Simulation summary

| Compound | Symmetry | Case | Theory | Remark | Result |
|---|---|---|---|---|---|
| La2YAu3 | Cmmm, no. 65 | - | r2SCAN | - | interband imaginary permittivity ε″ at 0.5 eV 76; interband imaginary permittivity ε″ at 0.75 eV 43; interband imaginary permittivity ε″ at 1 eV 33; interband imaginary permittivity ε″ at 1.25 eV 20; interband imaginary permittivity ε″ at 1.5 eV 14; interband imaginary permittivity ε″ at 2 eV 14 |
| BaTe3O7 | P21/c, no. 14 | - | phonons at Γ and the response to a field (r2SCAN) | - | zero-frequency dielectric constant ε(0) given to AMSET 19.9; effective PO phonon energy ħω_PO 42 meV |
| Fe3PdPt12 | P4/mmm | - | r2SCAN | - | average Bader volume of Fe 9.5 Å^3; average Bader volume of Pd 13.7 Å^3; average Bader volume of Pt 16.2 Å^3 |
| TiRu4In | F-43m, no. 216 | - | HSE06 | without LO-TO splitting | highest optical phonon frequency at Γ 322 cm⁻¹ |
| quartz (SiO2) | P3221, no. 154 | F-F pair (F_i–F_i) | PBE0 | F_i can rearrange into a lower defect | association energy for F_i⁻ + F_i⁻ → (F_i–F_i)²⁻ (positive means attraction) -0.39 eV |
| Mg2ZnSe2S | Cmc21 | S vacancy | r2SCAN with HSE06 band edges | - | charge-state transition level (2+/0) referenced to the VBM 1.73 eV; charge-state transition level (2+/0) under the CBM 1.81 eV; charge-state transition level (0/-) referenced to the VBM 3.35 eV; charge-state transition level (0/-) under the CBM 0.19 eV |
| ScMgIn2 | P4/mmm, no. 123 | - | r2SCAN | - | shortest Mg–In distance 3.12 Å; shortest Sc–In distance 3.12 Å |
| KPbSnCl5 | C2/c, no. 15 | - | r2SCAN+rVV10 | - | formation enthalpy -1.51 eV/atom |
| ordered Sr0.75Ca0.25O | Cmmm, no. 65 | substitutional F impurity at the O site, site 4i at 0 0.26 0, in the growth that favours it most | r2SCAN with HSE06 band edges | - | formation energy (charge +1, Fermi level at VBM) -3.56 eV; formation energy (charge 0, Fermi level at VBM) 1.23 eV |
| Cu3FeS4 | P-43m, no. 215 | - | r2SCAN | - | one-dimensional r.m.s. amplitude of vibration of copper atoms at 0 K 0.050 Å; one-dimensional r.m.s. amplitude of vibration of iron atoms at 0 K 0.043 Å; one-dimensional r.m.s. amplitude of vibration of sulfur atoms at 0 K 0.052 Å |
| Fe2Zn | Cmcm | - | r2SCAN | - | shear elastic modulus 60.8 GPa; elastic modulus (E) 161 GPa; Poisson's ratio (μ) 0.32; ρ 8.07 g/cm^3; incompressibility K 148 GPa; universal elastic anisotropy index 5.3 |
| Na2CN2 | C2/m, no. 12 | +1% biaxial strain in the (001) plane | PET-OMat-S (machine-learned potential) | - | volume per atom 13.6 Å³/atom |
| SrPdCuSi2 | I-4m2, no. 119 | - | r2SCAN | - | (Vxx − Vyy)/Vzz at the Cu site 0.00; Cu quadrupolar coupling constant CQ (absolute value) 3.79 MHz; highest NQR transition frequency for Cu 1.90 MHz; principal EFG component Vzz at the Si site 1.93 ×10²¹ V/m²; (Vxx − Vyy)/Vzz at the Si site 0.05 |
| PdHf3S6 | R-3 | - | r2SCAN | - | stiffness matrix element C11 145 GPa; stiffness matrix element C12 32.3 GPa; stiffness matrix element C13 32.0 GPa; stiffness matrix element C33 85.4 GPa; stiffness matrix element C44 8.8 GPa; stiffness matrix element C14 0.2 GPa |
| Bi3NbO7 | P-1 | electrons | HSE06 with spin–orbit coupling | - | thermopower S with 1e+18 carriers/cm³ at 600 K -726 uV/K; thermopower S with 1e+19 carriers/cm³ at 600 K -527 uV/K; thermopower S with 1e+20 carriers/cm³ at 600 K -329 uV/K; thermopower S with 1e+21 carriers/cm³ at 600 K -130 uV/K |
| RhCo(001) slab | C2/m, no. 12 | 12.9 Å film | PBEsol | - | work function 4.78 eV |
| HfPt3Se6Te2 | P3m1, no. 156 | neutral vacancy on the Pt sublattice (site 3 of 3), 36-atom cell, from the pure elements | HSE06+D3(BJ) | doubtful: it includes the strain energy of another functional's geometry | formation energy 3.51 eV |
| Na3Pm2(BO3)3 | Amm2 | - | r2SCAN | - | ΔE(VB1–VB2) 0.10 eV |
| C2H6Hg | P21/c, no. 14 | - | HSE06+D3 | - | volume per atom 11.2 Å³/atom |
| LaPtSn3 | Cmmm, no. 65 | - | r2SCAN | - | average Bader volume of La 24.3 Å^3; average Bader volume of Pt 26.1 Å^3; average Bader volume of Sn 26.6 Å^3 |
| Er6CoTe2 | Amm2, no. 38 | - | r2SCAN+rVV10 | - | average Bader volume of Er 20.9 Å^3; average Bader volume of Co 27.7 Å^3; average Bader volume of Te 36.3 Å^3 |
| ordered ZrSe1.5Te0.5 | P3m1, no. 156 | - | rev-vdW-DF2 | - | calculated band gap Eg 0.00 eV |
| WMoSe4 | Cmm2 | - | r2SCAN+rVV10 | - | formation enthalpy -0.67 eV/atom |
| Cs3AgH4 | Imm2 | - | PBEsol | - | formation enthalpy -0.14 eV/atom |